arsenic dioxide (AsO$_2$) [Pmna, #53], 4.5 GPa by r2SCAN+D3(BJ) → longest distance from As to its first shell of neighbours 1.819 Å, change in volume -5.809 %